Simulation summary

1. CuAgIn2Te4 (#6), 1/1 superlattice: r2SCAN avg. distance from Cu to its 4 NNs 2.599 Å, avg. distance from Ag to its 4 NNs 2.784 Å